Calculated properties

- Fe3Al (space group I4/mmm), (100) slab, 8.0 Å film: EAM (force field) surface energy 1.48 J m⁻²
- Cs3KTl2Br6 (space group C2/m): r²SCAN+rVV10 Vzz(K) 0.61 ×10²¹ V/m², electric field gradient asymmetry η at the potassium nucleus 0.16, magnitude of the K quadrupole coupling constant 0.891 MHz, frequency of the uppermost K NQR line 0.447 MHz, Vzz(Tl) 2.70 ×10²¹ V/m², electric field gradient asymmetry η at the thallium nucleus 0.12
- Ag2Sb2S5 (space group P-1): r2SCAN meta-GGA second-order elastic constant C24 8.1 GPa, second-order elastic constant C25 -0.2 GPa, second-order elastic constant C26 -11.5 GPa, second-order elastic constant C34 15.8 GPa, second-order elastic constant C35 -7.7 GPa, second-order elastic constant C36 -4.3 GPa
- hexagonal V2AlC(0001) on top of cubic SrTiO3(110): r²SCAN+rVV10 shortest interfacial contact distance 1.95 Å, potential step due to the interface dipole 0.98 eV
- K2ZrO3 (space group Pnma), at 300 K: r2SCAN meta-GGA median group velocity vg of the heat carriers in the direction of maximum thermal conductivity 3.4 km s⁻¹, median τph (heat carriers, highest-κ direction) 0.68 ps
- orthorhombic NiGe (space group Pnma), dilute Ti solute: r2SCAN meta-GGA (remark: it replaces Ge) solution enthalpy at the solid solubility limit 1.69 eV, volume change of the host lattice 0.7 Å³ per solute atom
- Ti3Fe4Al (space group P4/mmm): r2SCAN meta-GGA modulus of rigidity (G) 114 GPa, elastic modulus (E) 288 GPa, ν 0.26, ρ_calc 6.62 g cm⁻³, hydrostatic bulk modulus 204 GPa, universal elastic anisotropy index 0.28
- BaSrAg (space group Pbca): r2SCAN meta-GGA Ba 5d partial density of states at the Fermi level per eV per Ba atom 1.09, Sr 4d partial density of states at the Fermi level per eV per Sr atom 0.76, Ag 4d partial density of states at the Fermi level per eV per Ag atom 0.024
- SrAg3Au (space group I4mm): r2SCAN meta-GGA free-carrier plasma energy without interband screening 5.25 eV, unscreened plasma energy (minimum over polarisation directions) 4.87 eV, ħω of the lowest plasmon 7.58 eV, localized surface plasmon resonance quality factor −ε1/ε2 at 633 nm 0.57, solar absorptance at zero transmittance 30 %, visible light transmission (VLT) through a 10 nm film 39 %
- HfReSi (space group P-62m): r2SCAN meta-GGA ε″ (interband, 3 eV) 19, ε″ (interband, 5 eV) 12
- Zr2TaMo (space group P4mm): r2SCAN meta-GGA real part of the dielectric function at 633 nm 0.65, optical dielectric constant (imaginary part, 633 nm) 22
- ordered Hg0.5Zn0.5Se (space group Pmc2_1): DFT (PBEsol) lowest ω_opt(Γ) (< 0 if imaginary) 22.82 1/cm
- CaNi3PtB (space group P6/mmm): r2SCAN meta-GGA computed band gap with SOC 0.00 eV
- Sr6Y2Ga4O15 (space group P2/c): r2SCAN meta-GGA K0 96 GPa
- CdPb2S3 (space group Immm): TASK computed Eg 1.51 eV
- C11H11NO5Zn (space group P21): r²SCAN+rVV10 shifted to the HSE06 gap index of refraction along b at a wavelength of 589 nm 1.64, refractive index for 589 nm light polarised at an angle of 31° to the a-axis 1.66, n (λ = 589 nm, E at 17° to c) 1.84